Simulation summary

Task: estimate the HSE06+SOC result for holes in Ba2Sr2P2O (I4/mmm).
Answer: thermoelectric power (TEP) at 300 K with doping of 1e+18 per cubic centimetre 411 μV K⁻¹, thermoelectric power (TEP) at 300 K with doping of 1e+19 per cubic centimetre 226 μV K⁻¹, thermoelectric power (TEP) at 300 K with doping of 1e+20 per cubic centimetre 104 μV K⁻¹ and thermoelectric power (TEP) at 300 K with doping of 1e+21 per cubic centimetre 43 μV K⁻¹

Task: estimate the HSE06+SOC result for electron carriers in BiMgO2F (P4mm).
Answer: thermoelectric power (TEP) at 300 K with doping of 1e+18 per cubic centimetre -411 μV K⁻¹, thermoelectric power (TEP) at 300 K with doping of 1e+19 per cubic centimetre -215 μV K⁻¹ and thermoelectric power (TEP) at 300 K with doping of 1e+20 per cubic centimetre -62 μV K⁻¹

Q: What does HSE06+SOC give for hole carriers in CaSn5Te6 (C2/m)?
A: The thermoelectric power (TEP) at 300 K with doping of 1e+18 per cubic centimetre is 257 μV K⁻¹, the thermoelectric power (TEP) at 300 K with doping of 1e+19 per cubic centimetre is 153 μV K⁻¹, the thermoelectric power (TEP) at 300 K with doping of 1e+20 per cubic centimetre is 95 μV K⁻¹ and the thermoelectric power (TEP) at 300 K with doping of 1e+21 per cubic centimetre is 38 μV K⁻¹.

Task: estimate the r2SCAN+SOC result for electron carriers in ErSeI (Pmmn).
Answer: thermoelectric power (TEP) at 300 K with doping of 1e+18 per cubic centimetre -555 μV K⁻¹, thermoelectric power (TEP) at 300 K with doping of 1e+19 per cubic centimetre -363 μV K⁻¹, thermoelectric power (TEP) at 300 K with doping of 1e+20 per cubic centimetre -203 μV K⁻¹ and thermoelectric power (TEP) at 300 K with doping of 1e+21 per cubic centimetre -87 μV K⁻¹

Task: estimate the HSE06+SOC result for hole carriers in Ga3BN4 (Cm).
Answer: thermoelectric power (TEP) at 300 K with doping of 1e+18 per cubic centimetre 493 μV K⁻¹, thermoelectric power (TEP) at 300 K with doping of 1e+19 per cubic centimetre 298 μV K⁻¹, thermoelectric power (TEP) at 300 K with doping of 1e+20 per cubic centimetre 124 μV K⁻¹ and thermoelectric power (TEP) at 300 K with doping of 1e+21 per cubic centimetre 53 μV K⁻¹

Task: estimate the r2SCAN+SOC result for electron carriers in CuScTe2 (C2/m) (remark: The undoped crystal's own electrons and holes change the coefficient by 10 μV/K or more up to 10¹⁹ per cm³ at 300 K, up to 10²⁰ at 600 K and up to 10²⁰ at 900 K, and the second set's often at heavier doping and lower temperature too. Those values, of which some even have their sign reversed, hang on the gap, and on giving electrons and holes the same relaxation time. r2SCAN usually makes a gap too narrow. HSE06 gives these bands a gap of 0.48 eV).
Answer: thermoelectric power (TEP) at 300 K with doping of 1e+18 per cubic centimetre -32 μV K⁻¹, thermoelectric power (TEP) at 300 K with doping of 1e+19 per cubic centimetre -305 μV K⁻¹, thermoelectric power (TEP) at 300 K with doping of 1e+20 per cubic centimetre -170 μV K⁻¹ and thermoelectric power (TEP) at 300 K with doping of 1e+21 per cubic centimetre -71 μV K⁻¹

Q: What does HSE06+SOC give for electron carriers in La2ZrS5 (Pnma)?
A: The thermoelectric power (TEP) at 300 K with doping of 1e+18 per cubic centimetre is -442 μV K⁻¹, the thermoelectric power (TEP) at 300 K with doping of 1e+19 per cubic centimetre is -248 μV K⁻¹, the thermoelectric power (TEP) at 300 K with doping of 1e+20 per cubic centimetre is -92 μV K⁻¹ and the thermoelectric power (TEP) at 300 K with doping of 1e+21 per cubic centimetre is -23 μV K⁻¹.

Q: What does HSE06+SOC give for holes in CaO (Pm-3m)?
A: The thermoelectric power (TEP) at 300 K with doping of 1e+18 per cubic centimetre is 598 μV K⁻¹, the thermoelectric power (TEP) at 300 K with doping of 1e+19 per cubic centimetre is 401 μV K⁻¹, the thermoelectric power (TEP) at 300 K with doping of 1e+20 per cubic centimetre is 211 μV K⁻¹ and the thermoelectric power (TEP) at 300 K with doping of 1e+21 per cubic centimetre is 71 μV K⁻¹.

Q: What does r2SCAN+SOC give for electron carriers in WMoSe4 (Cmm2) (remark: The undoped crystal's own electrons and holes change the coefficient by 10 μV/K or more up to 10¹⁸ per cm³ at 900 K, and the second set's often at heavier doping and lower temperature too. Those values hang on the gap, and on giving electrons and holes the same relaxation time. r2SCAN usually makes a gap too narrow. HSE06 gives these bands a gap of 1.43 eV)?
A: The thermoelectric power (TEP) at 300 K with doping of 1e+18 per cubic centimetre is -550 μV K⁻¹, the thermoelectric power (TEP) at 300 K with doping of 1e+19 per cubic centimetre is -354 μV K⁻¹, the thermoelectric power (TEP) at 300 K with doping of 1e+20 per cubic centimetre is -176 μV K⁻¹ and the thermoelectric power (TEP) at 300 K with doping of 1e+21 per cubic centimetre is -76 μV K⁻¹.

Task: estimate the HSE06+SOC result for electrons in pyrite-type GeN2 (Pa-3).
Answer: thermoelectric power (TEP) at 300 K with doping of 1e+18 per cubic centimetre -589 μV K⁻¹, thermoelectric power (TEP) at 300 K with doping of 1e+19 per cubic centimetre -392 μV K⁻¹, thermoelectric power (TEP) at 300 K with doping of 1e+20 per cubic centimetre -202 μV K⁻¹ and thermoelectric power (TEP) at 300 K with doping of 1e+21 per cubic centimetre -64 μV K⁻¹

Q: What does HSE06+SOC give for electron carriers in CaPdF6 (R-3) (remark: The electrons are so heavy that they may hop rather than move in bands, which the calculation assumes)?
A: The thermoelectric power (TEP) at 300 K with doping of 1e+18 per cubic centimetre is -812 μV K⁻¹, the thermoelectric power (TEP) at 300 K with doping of 1e+19 per cubic centimetre is -614 μV K⁻¹, the thermoelectric power (TEP) at 300 K with doping of 1e+20 per cubic centimetre is -416 μV K⁻¹ and the thermoelectric power (TEP) at 300 K with doping of 1e+21 per cubic centimetre is -222 μV K⁻¹.

Q: What does HSE06+SOC give for electron carriers in NaY(PO4)F (C2/m)?
A: The thermoelectric power (TEP) at 300 K with doping of 1e+18 per cubic centimetre is -407 μV K⁻¹, the thermoelectric power (TEP) at 300 K with doping of 1e+19 per cubic centimetre is -216 μV K⁻¹ and the thermoelectric power (TEP) at 300 K with doping of 1e+20 per cubic centimetre is -72 μV K⁻¹.

Q: What does HSE06+SOC give for hole carriers in AgCuGa2O4 (P-6m2)?
A: The thermoelectric power (TEP) at 300 K with doping of 1e+18 per cubic centimetre is 734 μV K⁻¹, the thermoelectric power (TEP) at 300 K with doping of 1e+19 per cubic centimetre is 536 μV K⁻¹, the thermoelectric power (TEP) at 300 K with doping of 1e+20 per cubic centimetre is 340 μV K⁻¹ and the thermoelectric power (TEP) at 300 K with doping of 1e+21 per cubic centimetre is 158 μV K⁻¹.

Q: What does r2SCAN+SOC give for hole carriers in BaSn (Cmcm) (remark: The undoped crystal's own electrons and holes change the coefficient by 10 μV/K or more up to 10²⁰ per cm³ at 300 K, up to 10²⁰ at 600 K and up to 10²¹ at 900 K, and the second set's often at heavier doping and lower temperature too. Those values, of which some even have their sign reversed, hang on the overlap, and on giving electrons and holes the same relaxation time. r2SCAN can close a real gap. HSE06 gives these bands no gap)?
A: The thermoelectric power (TEP) at 300 K with doping of 1e+18 per cubic centimetre is -5 μV K⁻¹, the thermoelectric power (TEP) at 300 K with doping of 1e+19 per cubic centimetre is -4 μV K⁻¹, the thermoelectric power (TEP) at 300 K with doping of 1e+20 per cubic centimetre is -3 μV K⁻¹ and the thermoelectric power (TEP) at 300 K with doping of 1e+21 per cubic centimetre is 7 μV K⁻¹.

Q: What does HSE06+SOC give for electron carriers in BaCuSb (P6_3/mmc)?
A: The thermoelectric power (TEP) at 300 K with doping of 1e+18 per cubic centimetre is 6 μV K⁻¹, the thermoelectric power (TEP) at 300 K with doping of 1e+19 per cubic centimetre is -60 μV K⁻¹, the thermoelectric power (TEP) at 300 K with doping of 1e+20 per cubic centimetre is -118 μV K⁻¹ and the thermoelectric power (TEP) at 300 K with doping of 1e+21 per cubic centimetre is -54 μV K⁻¹.

Q: What does HSE06+SOC give for electron carriers in CdH10C8O12 (P-1)?
A: The thermoelectric power (TEP) at 300 K with doping of 1e+18 per cubic centimetre is -694 μV K⁻¹, the thermoelectric power (TEP) at 300 K with doping of 1e+19 per cubic centimetre is -495 μV K⁻¹, the thermoelectric power (TEP) at 300 K with doping of 1e+20 per cubic centimetre is -296 μV K⁻¹ and the thermoelectric power (TEP) at 300 K with doping of 1e+21 per cubic centimetre is -88 μV K⁻¹.

Task: estimate the HSE06+SOC result for electron carriers in SrYCuTe2Se (Cmcm).
Answer: thermoelectric power (TEP) at 300 K with doping of 1e+18 per cubic centimetre -402 μV K⁻¹, thermoelectric power (TEP) at 300 K with doping of 1e+19 per cubic centimetre -212 μV K⁻¹ and thermoelectric power (TEP) at 300 K with doping of 1e+20 per cubic centimetre -68 μV K⁻¹

Q: What does HSE06+SOC give for holes in Cd(H2PO3)2·H2O (P-1)?
A: The thermoelectric power (TEP) at 300 K with doping of 1e+18 per cubic centimetre is 706 μV K⁻¹, the thermoelectric power (TEP) at 300 K with doping of 1e+19 per cubic centimetre is 508 μV K⁻¹, the thermoelectric power (TEP) at 300 K with doping of 1e+20 per cubic centimetre is 311 μV K⁻¹ and the thermoelectric power (TEP) at 300 K with doping of 1e+21 per cubic centimetre is 126 μV K⁻¹.

Task: estimate the HSE06+SOC result for hole carriers in Ba3TeS2 (P-3m1).
Answer: thermoelectric power (TEP) at 300 K with doping of 1e+18 per cubic centimetre 474 μV K⁻¹, thermoelectric power (TEP) at 300 K with doping of 1e+19 per cubic centimetre 280 μV K⁻¹, thermoelectric power (TEP) at 300 K with doping of 1e+20 per cubic centimetre 114 μV K⁻¹ and thermoelectric power (TEP) at 300 K with doping of 1e+21 per cubic centimetre 25 μV K⁻¹

Task: estimate the r2SCAN+SOC result for electron carriers in silver bismuth ditelluride (R-3m) (remark: The undoped crystal's own electrons and holes change the coefficient by 10 μV/K or more up to 10²⁰ per cm³ at 300 K, up to 10²⁰ at 600 K and up to 10²⁰ at 900 K, and the second set's often at heavier doping and lower temperature too. Those values, of which some even have their sign reversed, hang on the overlap, and on giving electrons and holes the same relaxation time. r2SCAN can close a real gap. HSE06 gives these bands a gap of 0.15 eV).
Answer: thermoelectric power (TEP) at 300 K with doping of 1e+18 per cubic centimetre 17 μV K⁻¹, thermoelectric power (TEP) at 300 K with doping of 1e+19 per cubic centimetre -7 μV K⁻¹, thermoelectric power (TEP) at 300 K with doping of 1e+20 per cubic centimetre -98 μV K⁻¹ and thermoelectric power (TEP) at 300 K with doping of 1e+21 per cubic centimetre -38 μV K⁻¹

Q: What does HSE06+SOC give for hole carriers in TiPtSi (F-43m)?
A: The thermoelectric power (TEP) at 300 K with doping of 1e+18 per cubic centimetre is 619 μV K⁻¹, the thermoelectric power (TEP) at 300 K with doping of 1e+19 per cubic centimetre is 421 μV K⁻¹, the thermoelectric power (TEP) at 300 K with doping of 1e+20 per cubic centimetre is 230 μV K⁻¹ and the thermoelectric power (TEP) at 300 K with doping of 1e+21 per cubic centimetre is 80 μV K⁻¹.

Q: What does HSE06+SOC give for hole carriers in BaAg2TiF8 (P2/m) (remark: The holes are so heavy that they may hop rather than move in bands, which the calculation assumes)?
A: The thermoelectric power (TEP) at 300 K with doping of 1e+18 per cubic centimetre is 774 μV K⁻¹, the thermoelectric power (TEP) at 300 K with doping of 1e+19 per cubic centimetre is 576 μV K⁻¹, the thermoelectric power (TEP) at 300 K with doping of 1e+20 per cubic centimetre is 377 μV K⁻¹ and the thermoelectric power (TEP) at 300 K with doping of 1e+21 per cubic centimetre is 174 μV K⁻¹.

Task: estimate the HSE06 result for electron carriers in TbIr3B2 (P6/mmm).
Answer: thermoelectric power (TEP) at 300 K with doping of 1e+18 per cubic centimetre -5 μV K⁻¹, thermoelectric power (TEP) at 300 K with doping of 1e+19 per cubic centimetre -5 μV K⁻¹, thermoelectric power (TEP) at 300 K with doping of 1e+20 per cubic centimetre -5 μV K⁻¹ and thermoelectric power (TEP) at 300 K with doping of 1e+21 per cubic centimetre -6 μV K⁻¹

Q: What does r2SCAN+SOC give for hole carriers in CsNdTe2 (R-3m)?
A: The thermoelectric power (TEP) at 300 K with doping of 1e+18 per cubic centimetre is 405 μV K⁻¹, the thermoelectric power (TEP) at 300 K with doping of 1e+19 per cubic centimetre is 217 μV K⁻¹, the thermoelectric power (TEP) at 300 K with doping of 1e+20 per cubic centimetre is 82 μV K⁻¹ and the thermoelectric power (TEP) at 300 K with doping of 1e+21 per cubic centimetre is 27 μV K⁻¹.